face-centered cubic Pt by r²SCAN → volume of the conventional unit cell 61.33 Å³, number of atoms in the cell 4
AgCaAs (space group #187) by PET-OMat-S (machine-learned potential) → volume of the conventional unit cell (Z = 3) 207.3 Å³, volume per atom 23.03 Å³
MoTaZr2C4 (space group #160) by SevenNet-l3i5 (machine-learned potential) → volume of the conventional unit cell (hexagonal axes, 24 atoms) 286.6 Å³, volume per atom 11.94 Å³
Bi4As2Se3 (space group #164) by r²SCAN → volume of the conventional unit cell (Z = 1) 259.9 Å³
CuPt (space group P4/mmm) by PBE → volume of the conventional unit cell (Z = 1) 27.78 Å³, volume per atom 13.89 Å³
NaOH (space group #57) by PBEsol → volume of the conventional unit cell (12 atoms) 114.1 Å³
AlGaN2 (space group #8) by PBEsol → volume of the conventional unit cell 174.7 Å³, number of formula units Z 4, volume per atom 10.92 Å³
Zr32BC24N7 (space group P4/mmm) by r²SCAN → volume of the conventional unit cell (64 atoms) 825.6 Å³, volume per atom 12.90 Å³
TlAcPo2 (space group #166) by r2SCAN+rVV10 → volume of the conventional unit cell (hexagonal axes) 500.3 Å³, number of atoms in the cell 12, volume per atom 41.69 Å³
ordered InP0.5As0.5 (space group #160) by PET-MAD-S 1.6 (machine-learned potential) → volume of the conventional unit cell (hexagonal axes) 324.5 Å³, number of atoms in the cell 12
Mg2RbCsP2 (space group #99) by PET-MAD-S 1.6 (machine-learned potential) → volume of the conventional unit cell 167.7 Å³, number of formula units Z 1
RhMo3 (space group #223) by r2SCAN+SOC → volume of the conventional unit cell (Z = 2) 121.7 Å³